Simulation summary

| formula | space group | theory | result |
|---|---|---|---|
| NaFe₂S₄ | #10 | MACE-MPA-0 (machine-learned potential) | unit cell volume 128.2 Å³; number of formula units Z 1 |
| LaSrPdAg | #38 | DFT-PBEsol | volume of the unit cell 215.8 Å³; number of formula units Z 2 |